Crystal & Space group & System & Method & Remark & Result \\
\hline
gamma-Ge$_3$N$_4$ & #227 & Al$_{Ge}$, Wyckoff 16d, x = 0.5, y = 0.5, z = 0.5 & DD-RSH-CAM & further charges may be stable & transition level ε(0/-) measured from the VBM 0.51 eV; transition level ε(0/-) measured down from the CBM 3.32 eV \\
Ga$_2$CaSe$_4$ & #97 & H$_{i}$ & HSE06 & - & transition level ε(+/-) measured from the VBM 1.84 eV; transition level ε(+/-) measured down from the CBM 0.79 eV \\
ZrCu$_2$Te$_3$ & #12 & Al$_{Zr}$ & r2SCAN+rVV10 with HSE06 band edges & - & transition level ε(0/-) measured from the VBM 0.02 eV; transition level ε(0/-) measured down from the CBM 0.28 eV \\
Al$_2$CS & #122 & H$_{i}$ & DD-RSH-CAM & - & transition level ε(+/-) measured from the VBM 2.31 eV; transition level ε(+/-) measured down from the CBM 0.60 eV \\
chalcopyrite CuAlS2 & I-42d & S vacancy & r2SCAN with HSE06 band edges & - & transition level ε(2+/0) measured from the VBM 0.56 eV; transition level ε(2+/0) measured down from the CBM 2.59 eV; transition level ε(0/-) measured from the VBM 2.23 eV; transition level ε(0/-) measured down from the CBM 0.93 eV \\
Sr2In2O5 & C2/m & In on Sr's site & DD-RSH-CAM & further charges may be stable & transition level ε(+/-) measured from the VBM 3.93 eV; transition level ε(+/-) measured down from the CBM 0.24 eV \\
ordered In$_{0.25}$Al$_{0.75}$P & #215 & O$_{P}$ & r2SCAN with HSE06 band edges & further charges may be stable & transition level ε(+/-) measured from the VBM 1.49 eV; transition level ε(+/-) measured down from the CBM 0.92 eV \\
Na2HfSi2O7 & P-1 & Nb on Hf's site & r2SCAN with HSE06 band edges & - & transition level ε(0/-) measured from the VBM 5.32 eV \\
orthorhombic SnSe & #62 & N$_{Se}$ & r2SCAN+rVV10 with HSE06 band edges & - & transition level ε(0/-) measured from the VBM 0.01 eV \\
olivine-type Al$_2$MgS$_4$ & - & Fe$_{Mg}$ & r2SCAN with HSE06 band edges & further charges may be stable & transition level ε(2+/+) measured from the VBM 0.07 eV; transition level ε(2+/+) measured down from the CBM 3.99 eV; transition level ε(+/0) measured from the VBM 1.34 eV; transition level ε(+/0) measured down from the CBM 2.73 eV; transition level ε(0/-) measured from the VBM 3.37 eV; transition level ε(0/-) measured down from the CBM 0.69 eV \\
polar orthorhombic ZrO$_2$ & - & Ag$_{Zr}$ & HSE06 & - & transition level ε(+/0) measured from the VBM 0.38 eV; transition level ε(+/0) measured down from the CBM 5.13 eV; transition level ε(0/-) measured from the VBM 1.10 eV; transition level ε(0/-) measured down from the CBM 4.40 eV; transition level ε(-/2-) measured from the VBM 1.72 eV; transition level ε(-/2-) measured down from the CBM 3.78 eV \\
AlSiO$_3$ & #162 & C$_{O}$ & HSE06 & - & transition level ε(2+/+) measured from the VBM 0.79 eV; transition level ε(2+/+) measured down from the CBM 6.02 eV; transition level ε(+/0) measured from the VBM 1.62 eV; transition level ε(+/0) measured down from the CBM 5.19 eV; transition level ε(0/-) measured from the VBM 2.50 eV; transition level ε(0/-) measured down from the CBM 4.32 eV \\
tetragonal YOF & P4/nmm & interstitial Y & r2SCAN with HSE06 band edges & - & transition level ε(0/-) measured from the VBM 5.68 eV; transition level ε(0/-) measured down from the CBM 0.96 eV \\
antifluorite K2PtCl6 & Fm-3m & interstitial H & HSE06 & - & transition level ε(+/0) measured from the VBM 1.98 eV; transition level ε(+/0) measured down from the CBM 1.09 eV; transition level ε(0/-) measured from the VBM 2.57 eV; transition level ε(0/-) measured down from the CBM 0.50 eV \\
monoclinic Ga$_2$O$_3$ & - & nearest-neighbor C$_{O}$–Zn$_{Ga}$ pair & HSE06 & the host may rearrange around C_O–Zn_Ga(+5); C_O–Zn_Ga(+5) may not be converged & transition level ε(5+/3+) measured from the VBM 1.75 eV; transition level ε(5+/3+) measured down from the CBM 2.44 eV \\
AlN & - & nearest-neighbor C$_{N}$–V$_{Al}$ pair & PBE0 & C_N–v_Al(+2) can rearrange into a lower defect; C_N–v_Al(+2) may not be converged; C_N–v_Al can rearrange into a lower defect & transition level ε(2+/2-) measured from the VBM 3.01 eV \\
ScBa$_2$SbO$_6$ & #225 & Sc$_{Sb}$ & r2SCAN with HSE06 band edges & - & transition level ε(-/2-) measured from the VBM 1.08 eV; transition level ε(-/2-) measured down from the CBM 4.26 eV \\
K$_2$GeSe$_3$ & #2 & Sb$_{Ge}$ & HSE06 & - & transition level ε(+/0) measured from the VBM 1.29 eV; transition level ε(+/0) measured down from the CBM 1.37 eV; transition level ε(0/-) measured from the VBM 1.55 eV; transition level ε(0/-) measured down from the CBM 1.11 eV \\
α-SnO & - & nearest-neighbor Ga$_{Sn}$–K$_{Sn}$ pair & HSE06 & - & transition level ε(0/2-) measured from the VBM 0.46 eV; transition level ε(0/2-) measured down from the CBM 0.15 eV \\
Cu$_2$B$_2$SeS$_3$ & #5 & F$_{S}$, 4c position, (x, y, z) = (0.25, 0.77, 0.31) & HSE06 & - & transition level ε(+/0) measured from the VBM 1.75 eV; transition level ε(+/0) measured down from the CBM 0.82 eV; transition level ε(0/-) measured from the VBM 1.79 eV; transition level ε(0/-) measured down from the CBM 0.78 eV \\
HgP2 & Pna21 & S on P's site, site 4a at 0.01 0.73 0.15 & r2SCAN with HSE06 band edges & - & transition level ε(+/-) measured from the VBM 1.41 eV; transition level ε(+/-) measured down from the CBM 0.51 eV \\
2H-MoS$_2$ & - & Li$_{i}$ & r2SCAN+rVV10 with HSE06 band edges & - & transition level ε(+/0) measured from the VBM 1.38 eV; transition level ε(+/0) measured down from the CBM 0.09 eV \\
AuCl & #141 & H$_{i}$ & r2SCAN+rVV10 with HSE06 band edges & - & transition level ε(+/0) measured from the VBM 0.85 eV; transition level ε(+/0) measured down from the CBM 1.30 eV; transition level ε(0/-) measured from the VBM 0.94 eV; transition level ε(0/-) measured down from the CBM 1.21 eV \\
β-AlGaO$_3$ & - & Mg$_{Ga}$ & HSE06 & further charges may be stable & transition level ε(0/-) measured from the VBM 0.83 eV; transition level ε(0/-) measured down from the CBM 4.36 eV \\